First-principles data

In2ZnZr3 (space group No. 123), neutral O_i defect, 24-atom simulation cell / HSE12s / density of states N(E) averaged over approximately EF ± 0.4 eV: 0.522 states/eV per atom
Ni3Pd3Co4 (space group No. 156), Zn_Pd defect (site 3 of 3), with 11.1% zinc / GAM / density of states N(E) averaged over approximately EF ± 0.4 eV: 1.122 states/eV per atom / spin polarisation near the Fermi level: -72.53 % / maximum atom-resolved spin moment: 1.975 μ_B
Pb3Si4C2Ge5 (space group R3m) / TASK / density of states N(E) averaged over approximately EF ± 0.4 eV: 0.155 states/eV per atom
Au2Zr8InMg (space group No. 139) / r2SCAN+SOC / density of states N(E) averaged over approximately EF ± 0.4 eV: 0.782 states/eV per atom